Computed values

[r2SCAN] TlSe-type TlInS2 (I4/mcm): modulus of rigidity (Hill average) = 14.33 GPa, E_VRH = 37.33 GPa, second-order elastic constant C11 = 50.10 GPa, second-order elastic constant C12 = 16.25 GPa, second-order elastic constant C13 = 15.57 GPa
[EAM (force field)] CuNiPt6 (I4/mmm): modulus of rigidity (Hill average) = 65.57 GPa, E_VRH = 180.3 GPa, second-order elastic constant C11 = 321.8 GPa, second-order elastic constant C12 = 215.7 GPa, second-order elastic constant C13 = 210.9 GPa, second-order elastic constant C33 = 259.1 GPa
[PBEsol] tetragonal Fr2AsOCl5 (I4mm): modulus of rigidity (Hill average) = 5.60 GPa, E_VRH = 14.42 GPa, second-order elastic constant C11 = 17.94 GPa, second-order elastic constant C12 = 5.57 GPa, second-order elastic constant C13 = 9.13 GPa, second-order elastic constant C33 = 19.77 GPa
[MACE-MPA-0 (machine-learned potential)] Ga2Al2SbAs3 (P3m1): modulus of rigidity (Hill average) = 28.95 GPa, E_VRH = 75.33 GPa, second-order elastic constant C11 = 101.2 GPa, second-order elastic constant C12 = 46.45 GPa, second-order elastic constant C13 = 35.92 GPa, second-order elastic constant C33 = 129.7 GPa
[PET-OMAD-S (machine-learned potential)] tetragonal Ti4AuIn3 (P4/mmm): modulus of rigidity (Hill average) = 50.76 GPa, E_VRH = 131.2 GPa, second-order elastic constant C11 = 163.4 GPa, second-order elastic constant C12 = 63.91 GPa, second-order elastic constant C13 = 85.13 GPa, second-order elastic constant C33 = 151.0 GPa
[PET-OMat-S (machine-learned potential)] tetragonal RhPdIn2 (P4/mmm), P4/mmm starting geometry (form 2): modulus of rigidity (Hill average) = 35.73 GPa, E_VRH = 97.91 GPa, second-order elastic constant C11 = 161.4 GPa, second-order elastic constant C12 = 97.55 GPa, second-order elastic constant C13 = 117.5 GPa, second-order elastic constant C33 = 142.6 GPa
[rVV10] orthorhombic PNF2 (Cmc21): modulus of rigidity (Hill average) = 8.10 GPa, E_VRH = 21.02 GPa, Hill-averaged Poisson ratio = 0.297
[vdW-DF2] monoclinic P2Te3 (C2/m): modulus of rigidity (Hill average) = 13.06 GPa, E_VRH = 33.56 GPa, Hill-averaged Poisson ratio = 0.285